{"formula": "AlNaGe", "sg": "P4/nmm, no. 129", "xc": "DFT (r2SCAN)", "rms displacement along one axis at 0 K (Na) [Å]": 0.074, "rms displacement along one axis at 0 K (Al) [Å]": 0.054, "rms displacement along one axis at 0 K (Ge) [Å]": 0.044}
{"formula": "potassium tetrafluoroaurate", "sg": "I4/mcm, no. 140", "xc": "DFT (r2SCAN)", "rms displacement along one axis at 0 K (K) [Å]": 0.061, "rms displacement along one axis at 0 K (Au) [Å]": 0.038, "rms displacement along one axis at 0 K (F) [Å]": 0.074}
{"formula": "Ba2H3I", "sg": "P-3m1, no. 164", "xc": "DFT (r2SCAN)", "rms displacement along one axis at 0 K (Ba) [Å]": 0.042, "rms displacement along one axis at 0 K (H) [Å]": 0.160, "rms displacement along one axis at 0 K (I) [Å]": 0.047}
{"formula": "V6Sr8O19", "sg": "C2, no. 5", "xc": "r2SCAN+U", "rms displacement along one axis at 0 K (Sr) [Å]": 0.040, "rms displacement along one axis at 0 K (V) [Å]": 0.036, "rms displacement along one axis at 0 K (O) [Å]": 0.060}
{"formula": "Ba3(VO)2(PO4)4", "sg": "P-1", "xc": "DFT (r2SCAN)", "rms displacement along one axis at 0 K (Ba) [Å]": 0.041, "rms displacement along one axis at 0 K (V) [Å]": 0.040, "rms displacement along one axis at 0 K (P) [Å]": 0.042, "rms displacement along one axis at 0 K (O) [Å]": 0.062}
{"formula": "La3BO3N2", "sg": "Pnma, no. 62", "xc": "DFT (r2SCAN)", "rms displacement along one axis at 0 K (La) [Å]": 0.033, "rms displacement along one axis at 0 K (B) [Å]": 0.052, "rms displacement along one axis at 0 K (O) [Å]": 0.062, "rms displacement along one axis at 0 K (N) [Å]": 0.060}
{"formula": "CuCrP2S6", "sg": "P21/c", "xc": "r2SCAN+rVV10", "rms displacement along one axis at 0 K (Cu) [Å]": 0.057, "rms displacement along one axis at 0 K (Cr) [Å]": 0.044, "rms displacement along one axis at 0 K (P) [Å]": 0.046, "rms displacement along one axis at 0 K (S) [Å]": 0.053}
{"formula": "Co3B7O13I", "sg": "R3c, no. 161", "xc": "r2SCAN+U", "rms displacement along one axis at 0 K (Co) [Å]": 0.043, "rms displacement along one axis at 0 K (B) [Å]": 0.049, "rms displacement along one axis at 0 K (O) [Å]": 0.048, "rms displacement along one axis at 0 K (I) [Å]": 0.039}
{"formula": "CsCl-type cesium bromide", "sg": "Pm-3m, no. 221", "xc": "r2SCAN+rVV10", "rms displacement along one axis at 0 K (Cs) [Å]": 0.050, "rms displacement along one axis at 0 K (Br) [Å]": 0.055}
{"formula": "MnPF", "sg": "P-1, no. 2", "xc": "DFT (r2SCAN)", "rms displacement along one axis at 0 K (Mn) [Å]": 0.048, "rms displacement along one axis at 0 K (P) [Å]": 0.053, "rms displacement along one axis at 0 K (F) [Å]": 0.066}
{"formula": "CeLaN2", "sg": "R-3m, no. 166", "xc": "DFT (r2SCAN)", "rms displacement along one axis at 0 K (La) [Å]": 0.033, "rms displacement along one axis at 0 K (Ce) [Å]": 0.032, "rms displacement along one axis at 0 K (N) [Å]": 0.067}
{"formula": "iron(II) titanate", "sg": "Cc, no. 9", "xc": "r2SCAN+U", "rms displacement along one axis at 0 K (Fe) [Å]": 0.042, "rms displacement along one axis at 0 K (Ti) [Å]": 0.038, "rms displacement along one axis at 0 K (O) [Å]": 0.054}
{"formula": "Na8SnSb4", "sg": "Fd-3m", "xc": "r2SCAN+rVV10", "rms displacement along one axis at 0 K (Na) [Å]": 0.079, "rms displacement along one axis at 0 K (Sn) [Å]": 0.042, "rms displacement along one axis at 0 K (Sb) [Å]": 0.044}
{"formula": "YPdGa2", "sg": "Cmcm", "xc": "DFT (r2SCAN)", "rms displacement along one axis at 0 K (Y) [Å]": 0.040, "rms displacement along one axis at 0 K (Pd) [Å]": 0.038, "rms displacement along one axis at 0 K (Ga) [Å]": 0.043}
{"formula": "Ga4SrO7", "sg": "Pmn2_1, no. 31", "xc": "DFT (r2SCAN)", "rms displacement along one axis at 0 K (Sr) [Å]": 0.051, "rms displacement along one axis at 0 K (Ga) [Å]": 0.040, "rms displacement along one axis at 0 K (O) [Å]": 0.061}
{"formula": "AlSr3As3", "sg": "Cmce, no. 64", "xc": "r2SCAN+rVV10", "rms displacement along one axis at 0 K (Sr) [Å]": 0.045, "rms displacement along one axis at 0 K (Al) [Å]": 0.051, "rms displacement along one axis at 0 K (As) [Å]": 0.045}
{"formula": "TaCa2N3", "sg": "Cmc2_1, no. 36", "xc": "DFT (r2SCAN)", "rms displacement along one axis at 0 K (Ca) [Å]": 0.046, "rms displacement along one axis at 0 K (Ta) [Å]": 0.028, "rms displacement along one axis at 0 K (N) [Å]": 0.056}
{"formula": "Li2Cs2SiO4", "sg": "P-1, no. 2", "xc": "DFT (r2SCAN)", "rms displacement along one axis at 0 K (Cs) [Å]": 0.046, "rms displacement along one axis at 0 K (Li) [Å]": 0.081, "rms displacement along one axis at 0 K (Si) [Å]": 0.045, "rms displacement along one axis at 0 K (O) [Å]": 0.063}
{"formula": "ZrLaSbO6", "sg": "P312, no. 149", "xc": "DFT (r2SCAN)", "rms displacement along one axis at 0 K (La) [Å]": 0.036, "rms displacement along one axis at 0 K (Zr) [Å]": 0.035, "rms displacement along one axis at 0 K (Sb) [Å]": 0.031, "rms displacement along one axis at 0 K (O) [Å]": 0.057}
{"formula": "NbSr2N3", "sg": "C2/c, no. 15", "xc": "DFT (r2SCAN)", "rms displacement along one axis at 0 K (Sr) [Å]": 0.042, "rms displacement along one axis at 0 K (Nb) [Å]": 0.033, "rms displacement along one axis at 0 K (N) [Å]": 0.063}
{"formula": "Ba122", "sg": "I4/mmm, no. 139", "xc": "DFT (r2SCAN)", "rms displacement along one axis at 0 K (Ba) [Å]": 0.041, "rms displacement along one axis at 0 K (Fe) [Å]": 0.045, "rms displacement along one axis at 0 K (As) [Å]": 0.042}
{"formula": "alpha-AlLiSi2O6", "xc": "DFT (r2SCAN)", "rms displacement along one axis at 0 K (Li) [Å]": 0.096, "rms displacement along one axis at 0 K (Al) [Å]": 0.043, "rms displacement along one axis at 0 K (Si) [Å]": 0.039, "rms displacement along one axis at 0 K (O) [Å]": 0.054}
{"formula": "cobalt tetraborate", "sg": "Cmcm, no. 63", "xc": "r2SCAN+U", "rms displacement along one axis at 0 K (Co) [Å]": 0.040, "rms displacement along one axis at 0 K (B) [Å]": 0.048, "rms displacement along one axis at 0 K (O) [Å]": 0.047}
{"formula": "cadmium selenide", "sg": "R3m, no. 160", "xc": "r2SCAN+rVV10", "rms displacement along one axis at 0 K (Cd) [Å]": 0.048, "rms displacement along one axis at 0 K (Se) [Å]": 0.046}